Formula, Space group, Functional, Result
C7H5ClN2O3, P21/c, r2SCAN+rVV10, unit cell volume (Z = 4) 755.3 Å³
MgPt6Ga, P4/mmm, PBEsol, conventional cell volume (8 atoms) 118.6 Å³
CoCu, Pm-3m, PBEsol, unit cell volume 21.71 Å³; number of formula units Z 1
Ta2Ni3B2, Cmmm, r2SCAN, conventional cell volume 153.7 Å³; number of formula units Z 2